Calculated properties

PET-OMat-S (machine-learned potential) predicts that CsAuTe2Se (C2/c) has a unit cell volume of 804.5 Å³ and a number of atoms in the cell of 20. SevenNet-0 (machine-learned potential) predicts that Mg2ZnCd3O6 (Cm) has a unit cell volume of 347.8 Å³ and a number of formula units Z of 2. PET-OMAD-S (machine-learned potential) gives shandite-type Ni3Pb2Se2 (R-3m) a unit cell volume (hexagonal axes, Z = 3) of 382.7 Å³. r2SCAN predicts that Fe3Pt (Pm-3n) has a unit cell volume of 105.4 Å³, a number of formula units Z of 2 and a volume per atom of 13.18 Å³. r2SCAN predicts that Ni3CoPt2 (Pm) has a volume of the unit cell (Z = 2) of 149.3 Å³. PBE gives BaSr2Ca3Hg4 (Pm) a cell volume V of 324.0 Å³ and a number of formula units Z of 1. PET-OMat-S (machine-learned potential) gives Ga4NPSb2 (R3m) a conventional cell volume (hexagonal axes, 24 atoms) of 546.6 Å³. r2SCAN gives NiIr2Sn3 (Cmmm) a volume of the conventional unit cell (12 atoms) of 227.5 Å³. HSE06 predicts that Y3ScPt4Ag4 (Cm) has a unit cell volume of 478.6 Å³, a number of formula units Z of 2 and a volume per atom of 19.94 Å³. r2SCAN+U gives KNiO2 (Pmmn) a unit-cell volume (Z = 2) of 112.0 Å³. HSE06 gives ordered In0.8Ga0.2P (I-4) a unit cell volume (20 atoms) of 490.6 Å³. r2SCAN predicts that TiMnSi (P-62m) has a volume of the conventional unit cell of 128.4 Å³, a number of atoms in the cell of 9 and a volume per atom of 14.27 Å³. LDA gives Cu3Pt (Pm-3m) a conventional cell volume (Z = 1) of 47.74 Å³. optB86b-vdW predicts that CoP2 (P21/c) has a conventional cell volume (Z = 4) of 155.9 Å³. r2SCAN+rVV10 predicts that HgSO4 (Pmn21) has a conventional cell volume of 150.8 Å³ and a number of formula units Z of 2. PBEsol predicts that Ba3Sn2O7 (I4/mmm) has a unit cell volume (24 atoms) of 369.2 Å³. r2SCAN gives Ba3Mg4Cd2Bi6 (C2/m) a unit cell volume of 1033 Å³ and a number of atoms in the cell of 30. HSE06 predicts that Pb3SSeTe (I4mm) has a conventional cell volume of 370.2 Å³, a number of atoms in the cell of 12 and a volume per atom of 30.85 Å³. r2SCAN predicts that MnVO3-II has a conventional cell volume (Z = 4) of 196.2 Å³. r2SCAN gives Mn13Sn3 (Pm-3m) (remark: doubtful: the cell isn't fully relaxed) a unit-cell volume (16 atoms) of 235.7 Å³ and a volume per atom of 14.73 Å³. PBEsol predicts that cubic perovskite BaRuO3 (Pm-3m) has a volume of the unit cell (Z = 1) of 63.08 Å³. HSE06 gives BaCO3 (Ama2) a cell volume V (20 atoms) of 333.3 Å³. r2SCAN predicts that CoPdPt2 (P4/mmm) has a volume of the unit cell of 56.84 Å³ and a number of atoms in the cell of 4. vdW-DF-C09 predicts that GeSiO4 (Cmmm) has a volume of the conventional unit cell of 105.7 Å³ and a number of formula units Z of 2.